- TiSi3C4 in Amm2: PET-OMat-S (machine-learned potential) (remark: without LO-TO splitting) highest optical phonon frequency at Γ 791 cm-1
- Na2Ag3OsO6 in C2/m: r2SCAN meta-GGA mh at 3° to [001] 0.33 m_0, hole effective mass at 3° from the a* axis 5.2 m_0, hole effective mass along the b axis 17 m_0
- Fe2RhPd9 in P4/mmm, Pd_Rh^{×} center, 48-atom cell: r2SCAN meta-GGA average nearest-neighbor outward relaxation at the defect site 0.020 Å, largest host-atom relaxation distance 0.024 Å
- Ba6SrMg in I4/mmm: r2SCAN meta-GGA saturation magnetisation μ_0M_s 0.00 T
- La2AgAu in P2_1/m: r2SCAN meta-GGA spectral extent of optical hyperbolicity 0.00 eV, mean imaginary part of the interband dielectric function from 800 to 2500 nm 43
- GaHf4S8 in R-3m: r2SCAN meta-GGA avg. Bader charge (Ga) 0.76 e, avg. Bader charge (Hf) 2.17 e, avg. Bader charge (S) -1.18 e
- Sr2CuF8 in P-1: r2SCAN meta-GGA saturation magnetisation μ_0M_s 0.078 T
- Al5InAs6 in P-31m, -2% uniaxial strain along [1-100]: r2SCAN meta-GGA lowest optical phonon frequency at Γ (imaginary shown as negative) 52.00 cm-1
- HgTiTeO6 in P-31c: r2SCAN meta-GGA principal component of the electric field gradient at the oxygen site 9.17 ×10²¹ V/m², O-site field-gradient asymmetry parameter 0.68, magnitude of the O quadrupole coupling constant 5.68 MHz, max. NQR freq. (O) 1.58 MHz
- chalcopyrite CdGeAs2, +3% uniaxial strain along [110], other dimensions held: MACE-MPA-0+D3(BJ) (machine-learned potential) E(ε) − E(0) 6.831 meV per atom, uniaxial stress (tension positive) 2.792 GPa
- WS3 in Pbcn: rev-vdW-DF2 effective mass of electrons 0.39 m_0
- Lu2O2(SO4) in C2/c: r2SCAN meta-GGA energy above the ground-state hull 0.0 meV per atom, cohesive energy per atom 6.07 eV per atom, crystal density 7.87 g/cm3